Calculated properties

1. SnGa3Au4Ca2 [#115]: DFT-r2SCAN colour parameter L* 85, CIE 1976 a* coordinate -3, yellowness (b*) 10, colour coordinate C* (CIELAB) 10
2. Zn3Cu9Ca2 [#21]: DFT-r2SCAN colour parameter L* 87, CIE 1976 a* coordinate 4, yellowness (b*) 10, colour coordinate C* (CIELAB) 11
3. Ca5Zn4Al [P4/mmm]: DFT-r2SCAN colour parameter L* 78, CIE 1976 a* coordinate -2, yellowness (b*) -6, colour coordinate C* (CIELAB) 6
4. Ga4Rh5Y2 [#69]: DFT-r2SCAN colour parameter L* 80, CIE 1976 a* coordinate 2, yellowness (b*) 5, colour coordinate C* (CIELAB) 5
5. YNi4P2 [R-3m]: DFT-r2SCAN colour parameter L* 74, CIE 1976 a* coordinate 1, yellowness (b*) 8, colour coordinate C* (CIELAB) 8
6. Rh4ScCa2Sb3 [#115]: DFT-r2SCAN colour parameter L* 73, CIE 1976 a* coordinate 2, yellowness (b*) 0.00, colour coordinate C* (CIELAB) 2
7. Ba3IrC4 [C2/m]: DFT-r2SCAN colour parameter L* 67, CIE 1976 a* coordinate -2, yellowness (b*) 3, colour coordinate C* (CIELAB) 4
8. La2Pd9Bi [P4/mmm]: DFT-r2SCAN colour parameter L* 76, CIE 1976 a* coordinate 0.00, yellowness (b*) -1, colour coordinate C* (CIELAB) 1
9. Ga4Ir3Sr [#123]: DFT-r2SCAN colour parameter L* 80, CIE 1976 a* coordinate 1, yellowness (b*) 1, colour coordinate C* (CIELAB) 1
10. InZr2YN [#123]: DFT-r2SCAN colour parameter L* 79, CIE 1976 a* coordinate -3, yellowness (b*) -2, colour coordinate C* (CIELAB) 3
11. Y6NS5 [#12]: DFT-r2SCAN colour parameter L* 80, CIE 1976 a* coordinate 1, yellowness (b*) 44, colour coordinate C* (CIELAB) 44
12. PtPdRhNb [#119]: DFT-r2SCAN colour parameter L* 79, CIE 1976 a* coordinate 2, yellowness (b*) -5, colour coordinate C* (CIELAB) 5